Computed values

Calculations on Bi$_2$MgTe$_4$ [R$\bar{3}$m] (+1.2% [0001]/[1$\bar{1}$00] shear strain) with r2SCAN+D3(BJ) yield a lowest optical-branch frequency at the BZ center (negative for an imaginary mode) of 27.75 cm^-1. Calculations on Ba$_2$CaS$_4$Sr [P2/m] (+1.5% uniaxial strain parallel to [100]) with r²SCAN yield a lowest optical-branch frequency at the BZ center (negative for an imaginary mode) of 69.17 cm^-1. Calculations on Ga2AlP2As [I-4m2] with GGA-PBEsol yield a lowest optical-branch frequency at the BZ center (negative for an imaginary mode) of 80.87 cm^-1, a mean electronic dielectric constant ε$_∞$ of 10.59 and a long-wavelength index of refraction (isotropic average) of 3.255. Calculations on Ba$_2$O$_2$SeTeZn$_2$ [P3m1] with SevenNet-0 (machine-learned potential) yield a lowest optical-branch frequency at the BZ center (negative for an imaginary mode) of 40.20 cm^-1. Calculations on Be$_2$PSb$_3$Si$_2$ [C2] with PBEsol0+SOC yield a lowest optical-branch frequency at the BZ center (negative for an imaginary mode) of 96.21 cm^-1. With r²SCAN, we obtain for Cd2TlPN4 [Pmn21] a lowest optical-branch frequency at the BZ center (negative for an imaginary mode) of 67.82 cm^-1. With GGA-PBEsol, we obtain for Ge$_4$HfTi [Amm2] (+2.4% biaxial strain in (001), no Poisson relaxation) a lowest optical-branch frequency at the BZ center (negative for an imaginary mode) of 83.84 cm^-1. Calculations on stannite Cu2HgGeTe4 [I-42m] with PET-OMAD-S (machine-learned potential) yield a lowest optical-branch frequency at the BZ center (negative for an imaginary mode) of 31.78 cm^-1. Calculations on BaNa$_2$O$_4$Pt [I$\bar{4}$m2] with HSE03 yield a lowest optical-branch frequency at the BZ center (negative for an imaginary mode) of 12.73 cm^-1. With MACE-MPA-0 (machine-learned potential), we obtain for GaAl4PSb4 [R3m] (+3% biaxial strain in the (0001) plane, other dimensions held) a lowest optical-branch frequency at the BZ center (negative for an imaginary mode) of 37.30 cm^-1. With PBEsol0, we obtain for CrRbS$_2$ [R3m] (biaxially strained by -2% in the (10$\bar{1}$0) plane) a lowest optical-branch frequency at the BZ center (negative for an imaginary mode) of 95.32 cm^-1. With PET-OMat-S (machine-learned potential), we obtain for Ag$_2$CdGeS$_4$ [I$\bar{4}$2m] a lowest optical-branch frequency at the BZ center (negative for an imaginary mode) of 39.65 cm^-1. Calculations on HfV2C [Cmmm] with MACE-MPA-0 (machine-learned potential) yield a lowest optical-branch frequency at the BZ center (negative for an imaginary mode) of 105.1 cm^-1. Calculations on cesium strontium bromide [Pnma] with GGA-PBEsol yield a lowest optical-branch frequency at the BZ center (negative for an imaginary mode) of 19.52 cm^-1. Calculations on YHgPb [P63mc] with MACE-MPA-0 (machine-learned potential) (remark: doubtful: it relaxed to a cell whose proportions differ from the given one's by over 8%) yield a lowest optical-branch frequency at the BZ center (negative for an imaginary mode) of 31.00 cm^-1. With r²SCAN, we obtain for AgLiTe [Pnma] (with the lattice vectors of NaLiTe) a lowest optical-branch frequency at the BZ center (negative for an imaginary mode) of 12.88 cm^-1. Calculations on NiAgCu3 [Imm2] (+3% biaxial strain in the (001) plane) with EAM (force field) yield a lowest optical-branch frequency at the BZ center (negative for an imaginary mode) of 82.84 cm^-1. With r²SCAN, we obtain for Pb4GeSn3 [Amm2] a lowest optical-branch frequency at the BZ center (negative for an imaginary mode) of 17.40 cm^-1. With r²SCAN, we obtain for CuEu$_2$P$_2$Pd [P$\bar{6}$m2] (with the lattice vectors of Ca$_2$PdCuP$_2$) a lowest optical-branch frequency at the BZ center (negative for an imaginary mode) of 83.70 cm^-1. With PET-OMAD-S (machine-learned potential), we obtain for AgBSe2 [I-42d] a lowest optical-branch frequency at the BZ center (negative for an imaginary mode) of 16.93 cm^-1. Calculations on AsBi$_3$Pb$_2$Zn$_2$ [C2] with r²SCAN yield a lowest optical-branch frequency at the BZ center (negative for an imaginary mode) of 28.24 cm^-1. With r²SCAN, we obtain for Al$_5$As$_2$Sb$_3$ [R3m] a lowest optical-branch frequency at the BZ center (negative for an imaginary mode) of 42.54 cm^-1. Calculations on AsGaN$_2$Sb$_2$ [P3m1] with HSE yield a lowest optical-branch frequency at the BZ center (negative for an imaginary mode) of 74.14 cm^-1. Calculations on B2NP [I-42d] with GGA-PBEsol yield a lowest optical-branch frequency at the BZ center (negative for an imaginary mode) of 391.4 cm^-1, a mean electronic dielectric constant ε$_∞$ of 7.835, a long-wavelength index of refraction (isotropic average) of 2.799 and a birefringence Δn (n$_e$ − n$_o$) of -0.007. Calculations on lutetium monosilicide [Cmcm] (with the lattice vectors of HfSi) with MACE-MPA-0 (machine-learned potential) yield a lowest optical-branch frequency at the BZ center (negative for an imaginary mode) of 136.5 cm^-1. With GGA-PBEsol, we obtain for MgZrAuPd [F-43m] a lowest optical-branch frequency at the BZ center (negative for an imaginary mode) of 68.75 cm^-1. Calculations on HgNaSbSe$_4$ [I$\bar{4}$] with HSE12s yield a lowest optical-branch frequency at the BZ center (negative for an imaginary mode) of 26.64 cm^-1. With GGA-PBEsol, we obtain for NaIn2I3 [Immm] a lowest optical-branch frequency at the BZ center (negative for an imaginary mode) of 16.98 cm^-1, a mean electronic dielectric constant ε$_∞$ of 6.558 and a long-wavelength index of refraction (isotropic average) of 2.561. With GGA-PBEsol, we obtain for TlScF6 [R-3] (remark: doubtful: two programs disagree under PBEsol) a lowest optical-branch frequency at the BZ center (negative for an imaginary mode) of 79.35 cm^-1. Calculations on FeRhCo4 [Amm2] with GGA-PBEsol yield a lowest optical-branch frequency at the BZ center (negative for an imaginary mode) of 130.5 cm^-1. Calculations on CdMgTe$_4$Zn$_2$ [I$\bar{4}$2m] with PET-MAD-S 1.6+D3(BJ) (machine-learned potential) yield a lowest optical-branch frequency at the BZ center (negative for an imaginary mode) of 50.21 cm^-1, an orientation-averaged phonon thermal conductivity at 300 K of 7.718 W/(m K), a phonon thermal conductivity κ$_{ph}$ in the plane normal to c at 300 K of 8.081 W/(m K), a lattice contribution to the c-axis thermal conductivity at 300 K of 6.992 W/(m K) and a mean κ$_{lat}$ of the monoisotopic crystal at T = 300 K of 7.942 W/(m K). With GGA-PBEsol, we obtain for GaGeZn$_2$Zr$_2$ [P$\bar{6}$m2] a lowest optical-branch frequency at the BZ center (negative for an imaginary mode) of 72.29 cm^-1.